First-principles data

Calculations on Zn4P6N12Se (I-43m, #217) with DFT-r2SCAN (remark: signs depend on the cell's orientation) yield a Pockels coefficient r41 of -0.79 pm/V.

Calculations on ordered CdTe0.75Se0.25 (R3m, #160) with r2SCAN and r2SCAN+rVV10 (remark: signs depend on the cell's orientation) yield a Pockels coefficient r33 of 6.20 pm/V, a Pockels coefficient r22 of 3.99 pm/V, a Pockels coefficient r13 of -2.43 pm/V and a Pockels coefficient r51 of -2.36 pm/V.

Calculations on LaTeF (P-6m2) with DFT-r2SCAN (remark: signs depend on the cell's orientation) yield a Pockels coefficient r22 of -7.79 pm/V.

With r2SCAN and r2SCAN+rVV10, we obtain for WSe2 (P6_3mc, #186) (remark: signs depend on the cell's orientation) a Pockels coefficient r33 of -0.62 pm/V, a Pockels coefficient r51 of -0.07 pm/V and a Pockels coefficient r13 of -0.03 pm/V.

With DFT-r2SCAN, we obtain for ordered Hf0.25Zr0.75O2 (I-42m, #121) (remark: signs depend on the cell's orientation) a Pockels coefficient r41 of 0.47 pm/V and a Pockels coefficient r63 of 0.31 pm/V.

With DFT-r2SCAN, we obtain for ZnInF4 (P1, #1) (remark: signs depend on the cell's orientation) a Pockels coefficient r32 of -0.56 pm/V, a Pockels coefficient r12 of 0.49 pm/V, a Pockels coefficient r53 of 0.47 pm/V, a Pockels coefficient r43 of 0.45 pm/V, a Pockels coefficient r62 of 0.39 pm/V and a Pockels coefficient r52 of 0.30 pm/V.

With DFT-r2SCAN, we obtain for BaBe2Si2O7 (Pmn21) (remark: signs depend on the cell's orientation) a Pockels coefficient r23 of 0.86 pm/V, a Pockels coefficient r42 of 0.76 pm/V, a Pockels coefficient r13 of 0.59 pm/V, a Pockels coefficient r33 of -0.30 pm/V and a Pockels coefficient r51 of 0.21 pm/V.

Calculations on Li2In2GeS6 (Cc, #9) with DFT-r2SCAN (remark: signs depend on the cell's orientation) yield a Pockels coefficient r42 of -0.51 pm/V, a Pockels coefficient r21 of 0.34 pm/V, a Pockels coefficient r62 of -0.27 pm/V and a Pockels coefficient r13 of -0.03 pm/V.

With r2SCAN and r2SCAN+rVV10, we obtain for In3AsTeSe2 (Cm) (remark: signs depend on the cell's orientation) a Pockels coefficient r42 of 7.43 pm/V, a Pockels coefficient r23 of 5.48 pm/V, a Pockels coefficient r53 of 3.53 pm/V, a Pockels coefficient r31 of 3.09 pm/V, a Pockels coefficient r11 of -2.55 pm/V and a Pockels coefficient r62 of 2.42 pm/V.

With DFT-r2SCAN, we obtain for trigonal KLiSO4 (remark: signs depend on the cell's orientation) a Pockels coefficient r33 of -1.35 pm/V, a Pockels coefficient r51 of 0.58 pm/V, a Pockels coefficient r13 of 0.54 pm/V and a Pockels coefficient r11 of -0.43 pm/V.

Calculations on Mg5Te4S (P3m1) with r2SCAN and r2SCAN+rVV10 (remark: signs depend on the cell's orientation) yield a Pockels coefficient r33 of -0.94 pm/V, a Pockels coefficient r13 of -0.56 pm/V, a Pockels coefficient r51 of -0.34 pm/V and a Pockels coefficient r22 of 0.07 pm/V.

Calculations on Ge4SiS6 (Cc, #9) with r2SCAN and r2SCAN+rVV10 (remark: signs depend on the cell's orientation) yield a Pockels coefficient r33 of 1.70 pm/V, a Pockels coefficient r42 of -1.69 pm/V, a Pockels coefficient r21 of 1.60 pm/V, a Pockels coefficient r51 of -1.44 pm/V, a Pockels coefficient r53 of -1.19 pm/V and a Pockels coefficient r31 of -0.91 pm/V.